Calculated properties

We ran r2SCAN on monoclinic intermetallic Cd4Pd6SnPb (C2/m) and found that its unit cell volume is 422.2 Å³ and its number of atoms in the cell is 24.

When rhombohedral BaCO3 (R32) is calculated with r2SCAN, the unit cell volume (hexagonal axes, Z = 3) is 254.8 Å³.

When trigonal Y2InN3 (yttrium indium nitride) (P-3m1) is calculated with PBE, the unit cell volume (Z = 1) is 84.84 Å³.

We ran PET-OMat-S (machine-learned potential) on Nb2CrN3 (P-6m2) and found that its unit cell volume (Z = 2) is 123.1 Å³.

We ran r2SCAN on anosovite-type Ta3N5 and found that its unit cell volume is 409.1 Å³ and its number of atoms in the cell is 32.

We ran r2SCAN on filled skutterudite Co4SnSb12 and found that its unit cell volume is 764.0 Å³, its number of atoms in the cell is 34 and its volume per atom is 22.47 Å³.

We ran AM05 on Pd(IO3)2 (Pbca) and found that its unit cell volume (Z = 4) is 590.8 Å³.

When tetragonal Ta2Nb2Co4Si3Ge (I-42m) is calculated with PBEsol, the unit cell volume is 349.7 Å³, the number of atoms in the cell is 24 and the volume per atom is 14.57 Å³.